| Crystal | Space group | Case | Functional | Result |
|---|---|---|---|---|
| tetragonal Ta$_{2}$MgN$_{4}$ | P4$_{1}$22 | - | PET-MAD, harmonic, on a structure that the potential relaxed and DFT didn't | ratio of the lowest phonon gap's upper edge to its lower (1 if there is no gap) by a learned potential 1.14; zero-point energy by a learned potential 73.0 meV per atom; vibrational entropy at 298 K by a learned potential 126.7 J/(mol K) |
| monoclinic ScSbSe$_{2}$ | P2$_{1}$/m | - | PET-MAD, harmonic, on a structure that the potential relaxed and DFT didn't | ratio of the lowest phonon gap's upper edge to its lower (1 if there is no gap) by a learned potential 1; zero-point energy by a learned potential 26.6 meV per atom; vibrational entropy at 298 K by a learned potential 153.6 J/(mol K) |
| orthorhombic NiSi$_{2}$O$_{5}$ | Pbcn | - | PET-OMat, harmonic, on a structure that the potential relaxed and DFT didn't | ratio of the lowest phonon gap's upper edge to its lower (1 if there is no gap) by a learned potential 1.18; zero-point energy by a learned potential 90.6 meV per atom; vibrational entropy at 298 K by a learned potential 123.2 J/(mol K) |
| YAu3O6 | Pmmn | - | PET-MAD, harmonic, on a structure that the potential relaxed and DFT didn't | ratio of the lowest phonon gap's upper edge to its lower (1 if there is no gap) by a learned potential 1.06; zero-point energy by a learned potential 63.7 meV per atom; vibrational entropy at 298 K by a learned potential 220 J/(mol K) |
| orthorhombic ReHfBa$_{2}$N$_{5}$ | Pnma | - | PET-MAD, harmonic, on a structure that the potential relaxed and DFT didn't | ratio of the lowest phonon gap's upper edge to its lower (1 if there is no gap) by a learned potential 1.22; zero-point energy by a learned potential 62.4 meV per atom; vibrational entropy at 298 K by a learned potential 225.9 J/(mol K) |
| cubic BiLiSe$_{2}$ | Fd-3m | element: Li | a learned potential, harmonic, on a structure that the potential relaxed and DFT didn't | ratio of the lowest phonon gap's upper edge to its lower (1 if there is no gap) by a learned potential 1.08; zero-point energy by a learned potential 23.1 meV per atom; vibrational entropy at 298 K by a learned potential 166.8 J/(mol K); mean frequency of Li's vibrations by a learned potential 201 cm⁻¹; root-mean-square displacement of Li along one axis at 298 K by a learned potential 0.190 Å |
| LaFeF6 | R-3 | - | a learned potential, harmonic, on a structure that the potential relaxed and DFT didn't | ratio of the lowest phonon gap's upper edge to its lower (1 if there is no gap) by a learned potential 1.02; zero-point energy by a learned potential 52.0 meV per atom; vibrational entropy at 298 K by a learned potential 190.4 J/(mol K) |
| Sr4CoFeN4 | P21/m | - | PET-OMat, harmonic, on a structure that the potential relaxed and DFT didn't | ratio of the lowest phonon gap's upper edge to its lower (1 if there is no gap) by a learned potential 1.03; zero-point energy by a learned potential 45.6 meV per atom; vibrational entropy at 298 K by a learned potential 294 J/(mol K) |
| orthorhombic Ga$_{2}$HgS$_{2}$ | Pnnm | - | PET-MAD, harmonic, on a structure that the potential relaxed and DFT didn't | ratio of the lowest phonon gap's upper edge to its lower (1 if there is no gap) by a learned potential 1.09; zero-point energy by a learned potential 33.7 meV per atom; vibrational entropy at 298 K by a learned potential 175.0 J/(mol K) |
| YRu3P4 | P21/m | - | PET-OMat, harmonic, on a structure that the potential relaxed and DFT didn't | ratio of the lowest phonon gap's upper edge to its lower (1 if there is no gap) by a learned potential 1; zero-point energy by a learned potential 46.1 meV per atom; vibrational entropy at 298 K by a learned potential 197.6 J/(mol K) |
| GeC | P21/m | - | PET-MAD, harmonic, on a structure that the potential relaxed and DFT didn't | ratio of the lowest phonon gap's upper edge to its lower (1 if there is no gap) by a learned potential 1; zero-point energy by a learned potential 101.8 meV per atom; vibrational entropy at 298 K by a learned potential 39.2 J/(mol K) |
| tetragonal GaCu$_{2}$BS$_{4}$ | I-4 | - | a learned potential, harmonic, on a structure that the potential relaxed and DFT didn't | ratio of the lowest phonon gap's upper edge to its lower (1 if there is no gap) by a learned potential 1.23; zero-point energy by a learned potential 53.2 meV per atom; vibrational entropy at 298 K by a learned potential 198.4 J/(mol K) |